Within DFT (PBEsol), GaAl₂B₂P₅ (space group Imm2, orthorhombic) (remark: doubtful: the gap is so narrow that the bands may be inverted) is found to have a mean electron effective mass of 0.37 electron masses.

C₂₆H₂₆F₂O₂Ti (space group C2, monoclinic) was studied in r2SCAN+rVV10, where its electrons per atom (filled shells, Ti 3d) equals 2.2, its band centre from the valence band top (filled shells, Ti 3d) equals -2.66 eV, its electrons per atom (filled shells, H 1s) equals 0.7, its band centre from the valence band top (filled shells, H 1s) equals -5.72 eV, its electrons per atom (filled shells, C 2p) equals 2.9 and its band centre from the valence band top (filled shells, C 2p) equals -4.72 eV.